Crystal & Space group & Method & Remark & Result \\
\hline
Be2Si2AsP3 & C2 & HSE06 + SOC & - & intrinsic Seebeck coefficient along the direction of highest electrical conductivity at 900 K -90 μV K⁻¹; undoped Seebeck coefficient along the second-best conducting direction at 900 K 25 μV K⁻¹; undoped Seebeck coefficient along the third-best conducting direction at 900 K -2 μV K⁻¹ \\
Y3CuGeSe7 & P63 & HSE06 + SOC & - & S$_{undoped}$(900 K) -440 μV K⁻¹ \\
AlSe & #194 & HSE06 + SOC & - & undoped a-axis Seebeck coefficient at 900 K -801 μV K⁻¹ \\
TlHgAsS$_{3}$ & #64 & r2SCAN + SOC & - & undoped a-axis Seebeck coefficient at 900 K -94 μV K⁻¹; Seebeck tensor component S$_{cc}$ at 900 K without doping -816 μV K⁻¹ \\
Ge$_{5}$Si$_{11}$ & #1 & HSE06 + SOC & - & intrinsic Seebeck coefficient along the direction of highest electrical conductivity at 600 K -61 μV K⁻¹; intrinsic Seebeck coefficient along the direction of highest electrical conductivity at 900 K -25 μV K⁻¹; undoped Seebeck coefficient along the second-best conducting direction at 600 K -124 μV K⁻¹; undoped Seebeck coefficient along the second-best conducting direction at 900 K -101 μV K⁻¹; undoped Seebeck coefficient along the third-best conducting direction at 600 K -212 μV K⁻¹; undoped Seebeck coefficient along the third-best conducting direction at 900 K 11 μV K⁻¹ \\
Ag$_{3}$PS$_{4}$ & #31 & r2SCAN + SOC & - & undoped a-axis Seebeck coefficient at 900 K -488 μV K⁻¹; undoped b-axis Seebeck coefficient at 900 K -715 μV K⁻¹; Seebeck tensor component S$_{cc}$ at 900 K without doping -777 μV K⁻¹ \\
Sn$_{2}$SeS$_{3}$ & #6 & r2SCAN + SOC & The undoped crystal's own electrons and holes change the coefficient by 10 μV/K or more up to 10¹⁸ per cm³ at 900 K, and the second set's often at heavier doping and lower temperature too. Those values hang on the gap, and on giving electrons and holes the same relaxation time. r2SCAN usually makes a gap too narrow. HSE06 gives these bands a gap of 1.75 eV & S$_{undoped}$(900 K) -441 μV K⁻¹ \\
Cu$_{3}$AsSe$_{2}$S$_{2}$ & #42 & r2SCAN + SOC & The undoped crystal's own electrons and holes change the coefficient by 10 μV/K or more up to 10²¹ per cm³ at 300 K, up to 10²¹ at 600 K and up to 10²¹ at 900 K, and the second set's often at heavier doping and lower temperature too. Those values hang on the overlap, and on giving electrons and holes the same relaxation time. r2SCAN can close a real gap & undoped a-axis Seebeck coefficient at room temperature 32 μV K⁻¹; undoped a-axis Seebeck coefficient at 600 K 46 μV K⁻¹; undoped a-axis Seebeck coefficient at 900 K 49 μV K⁻¹; undoped b-axis Seebeck coefficient at room temperature 9 μV K⁻¹; undoped b-axis Seebeck coefficient at 600 K 10 μV K⁻¹; undoped b-axis Seebeck coefficient at 900 K 11 μV K⁻¹ \\
LaCuW2O8 & P-1 & r2SCAN + SOC & The undoped crystal's own electrons and holes change the coefficient by 10 μV/K or more up to 10¹⁸ per cm³ at 900 K, and the second set's often at heavier doping and lower temperature too. Those values hang on the gap, and on giving electrons and holes the same relaxation time. r2SCAN usually makes a gap too narrow. HSE06 gives these bands a gap of 2.64 eV & S$_{undoped}$(900 K) -59 μV K⁻¹ \\
Ba$_{3}$Si$_{2}$As$_{4}$ & #15 & HSE06 + SOC & - & intrinsic Seebeck coefficient along the direction of highest electrical conductivity at 900 K -678 μV K⁻¹; undoped Seebeck coefficient along the second-best conducting direction at 900 K -574 μV K⁻¹; undoped Seebeck coefficient along the third-best conducting direction at 900 K -67 μV K⁻¹ \\
Bi$_{3}$AsS$_{3}$ & #11 & HSE06 + SOC & - & intrinsic Seebeck coefficient along the direction of highest electrical conductivity at room temperature 37 μV K⁻¹; intrinsic Seebeck coefficient along the direction of highest electrical conductivity at 600 K 22 μV K⁻¹; intrinsic Seebeck coefficient along the direction of highest electrical conductivity at 900 K -4 μV K⁻¹; undoped Seebeck coefficient along the second-best conducting direction at room temperature 27 μV K⁻¹; undoped Seebeck coefficient along the second-best conducting direction at 600 K 42 μV K⁻¹; undoped Seebeck coefficient along the second-best conducting direction at 900 K 33 μV K⁻¹ \\
Cd$_{4}$ZnSe$_{5}$ & #160 & r2SCAN + SOC & The undoped crystal's own electrons and holes change the coefficient by 10 μV/K or more up to 10¹⁸ per cm³ at 900 K, and the second set's often at heavier doping and lower temperature too. Those values hang on the gap, and on giving electrons and holes the same relaxation time. r2SCAN usually makes a gap too narrow. HSE06 gives these bands a gap of 1.45 eV & undoped a-axis Seebeck coefficient at 600 K -618 μV K⁻¹; undoped a-axis Seebeck coefficient at 900 K -422 μV K⁻¹; Seebeck tensor component S$_{cc}$ at 600 K without doping -801 μV K⁻¹; Seebeck tensor component S$_{cc}$ at 900 K without doping -536 μV K⁻¹ \\
RbY$_{2}$CuS$_{4}$ & #63 & r2SCAN + SOC & The undoped crystal's own electrons and holes change the coefficient by 10 μV/K or more up to 10¹⁸ per cm³ at 900 K, and the second set's often at heavier doping and lower temperature too. Those values hang on the gap, and on giving electrons and holes the same relaxation time. r2SCAN usually makes a gap too narrow & S$_{undoped}$(600 K) -538 μV K⁻¹; S$_{undoped}$(900 K) -419 μV K⁻¹ \\
IrSbSe$_{4}$ & #12 & r2SCAN + SOC & The undoped crystal's own electrons and holes change the coefficient by 10 μV/K or more up to 10¹⁸ per cm³ at 600 K and up to 10¹⁹ at 900 K, and the second set's often at heavier doping and lower temperature too. Those values hang on the gap, and on giving electrons and holes the same relaxation time. r2SCAN usually makes a gap too narrow. HSE06 gives these bands a gap of 0.95 eV & intrinsic Seebeck coefficient along the direction of highest electrical conductivity at room temperature 740 μV K⁻¹; intrinsic Seebeck coefficient along the direction of highest electrical conductivity at 600 K 306 μV K⁻¹; intrinsic Seebeck coefficient along the direction of highest electrical conductivity at 900 K 139 μV K⁻¹; undoped Seebeck coefficient along the second-best conducting direction at room temperature -894 μV K⁻¹; undoped Seebeck coefficient along the second-best conducting direction at 600 K -212 μV K⁻¹; undoped Seebeck coefficient along the second-best conducting direction at 900 K -14 μV K⁻¹ \\
Ba$_{4}$Si$_{2}$Te$_{5}$Se$_{3}$ & #1 & r2SCAN + SOC & - & S$_{undoped}$(900 K) -105 μV K⁻¹ \\
SrCuInS$_{3}$ & #11 & r2SCAN + SOC & The undoped crystal's own electrons and holes change the coefficient by 10 μV/K or more up to 10¹⁸ per cm³ at 900 K, and the second set's often at heavier doping and lower temperature too. Those values hang on the gap, and on giving electrons and holes the same relaxation time. r2SCAN usually makes a gap too narrow. HSE06 gives these bands a gap of 1.67 eV & intrinsic Seebeck coefficient along the direction of highest electrical conductivity at 600 K -103 μV K⁻¹; intrinsic Seebeck coefficient along the direction of highest electrical conductivity at 900 K -23 μV K⁻¹; undoped Seebeck coefficient along the second-best conducting direction at 600 K -893 μV K⁻¹; undoped Seebeck coefficient along the second-best conducting direction at 900 K -657 μV K⁻¹; undoped Seebeck coefficient along the third-best conducting direction at 600 K -867 μV K⁻¹; undoped Seebeck coefficient along the third-best conducting direction at 900 K -655 μV K⁻¹ \\
Ba$_{4}$SbPO & #107 & r2SCAN + SOC & The undoped crystal's own electrons and holes change the coefficient by 10 μV/K or more up to 10¹⁸ per cm³ at 900 K, and the second set's often at heavier doping and lower temperature too. Those values hang on the gap, and on giving electrons and holes the same relaxation time. r2SCAN usually makes a gap too narrow. HSE06 gives these bands a gap of 1.07 eV & undoped a-axis Seebeck coefficient at 600 K -154 μV K⁻¹; undoped a-axis Seebeck coefficient at 900 K -161 μV K⁻¹; Seebeck tensor component S$_{cc}$ at 600 K without doping -188 μV K⁻¹; Seebeck tensor component S$_{cc}$ at 900 K without doping -139 μV K⁻¹ \\
Tl$_{2}$Te$_{3}$ & #15 & r2SCAN + SOC & The undoped crystal's own electrons and holes change the coefficient by 10 μV/K or more up to 10¹⁸ per cm³ at 600 K and up to 10¹⁹ at 900 K, and the second set's often at heavier doping and lower temperature too. Those values, of which some even have their sign reversed, hang on the gap, and on giving electrons and holes the same relaxation time. r2SCAN usually makes a gap too narrow. HSE06 gives these bands a gap of 0.68 eV & undoped Seebeck coefficient along the third-best conducting direction at room temperature 452 μV K⁻¹; undoped Seebeck coefficient along the third-best conducting direction at 600 K 108 μV K⁻¹; undoped Seebeck coefficient along the third-best conducting direction at 900 K -205 μV K⁻¹ \\
Ca$_{5}$Al$_{2}$Sb$_{6}$ & #55 & HSE06 + SOC & - & undoped a-axis Seebeck coefficient at room temperature 476 μV K⁻¹; undoped a-axis Seebeck coefficient at 600 K 255 μV K⁻¹; undoped a-axis Seebeck coefficient at 900 K 142 μV K⁻¹; undoped b-axis Seebeck coefficient at room temperature -801 μV K⁻¹; undoped b-axis Seebeck coefficient at 600 K -441 μV K⁻¹; undoped b-axis Seebeck coefficient at 900 K -308 μV K⁻¹ \\
Ba$_{2}$Ag$_{2}$HfSe$_{5}$ & #12 & HSE06 + SOC & - & intrinsic Seebeck coefficient along the direction of highest electrical conductivity at 600 K -178 μV K⁻¹; intrinsic Seebeck coefficient along the direction of highest electrical conductivity at 900 K -208 μV K⁻¹; undoped Seebeck coefficient along the second-best conducting direction at 600 K 528 μV K⁻¹; undoped Seebeck coefficient along the second-best conducting direction at 900 K 411 μV K⁻¹; undoped Seebeck coefficient along the third-best conducting direction at 600 K -83 μV K⁻¹; undoped Seebeck coefficient along the third-best conducting direction at 900 K -55 μV K⁻¹ \\
SrCuScTe2S & Cmcm & r2SCAN + SOC & The undoped crystal's own electrons and holes change the coefficient by 10 μV/K or more up to 10¹⁸ per cm³ at 600 K and up to 10¹⁹ at 900 K, and the second set's often at heavier doping and lower temperature too. Those values hang on the gap, and on giving electrons and holes the same relaxation time. r2SCAN usually makes a gap too narrow. HSE06 gives these bands a gap of 0.90 eV & undoped a-axis Seebeck coefficient at room temperature 180 μV K⁻¹; undoped a-axis Seebeck coefficient at 600 K 54 μV K⁻¹; undoped b-axis Seebeck coefficient at room temperature 79 μV K⁻¹; undoped b-axis Seebeck coefficient at 600 K 84 μV K⁻¹; undoped b-axis Seebeck coefficient at 900 K 109 μV K⁻¹ \\
Cu$_{2}$HgGeTeS$_{3}$ & #8 & r2SCAN + SOC & The undoped crystal's own electrons and holes change the coefficient by 10 μV/K or more up to 10¹⁸ per cm³ at 300 K, up to 10¹⁹ at 600 K and up to 10²⁰ at 900 K, and the second set's often at heavier doping and lower temperature too. Those values, of which some even have their sign reversed, hang on the gap, and on giving electrons and holes the same relaxation time. r2SCAN usually makes a gap too narrow. HSE06 gives these bands a gap of 0.80 eV & undoped Seebeck coefficient along the third-best conducting direction at room temperature -299 μV K⁻¹; undoped Seebeck coefficient along the third-best conducting direction at 600 K -198 μV K⁻¹; undoped Seebeck coefficient along the third-best conducting direction at 900 K -148 μV K⁻¹ \\
PdSe$_{2}$O$_{5}$ & #15 & r2SCAN + SOC & The undoped crystal's own electrons and holes change the coefficient by 10 μV/K or more up to 10¹⁸ per cm³ at 900 K, and the second set's often at heavier doping and lower temperature too. Those values hang on the gap, and on giving electrons and holes the same relaxation time. r2SCAN usually makes a gap too narrow. HSE06 gives these bands a gap of 2.84 eV & S$_{undoped}$(600 K) -99 μV K⁻¹; S$_{undoped}$(900 K) -95 μV K⁻¹ \\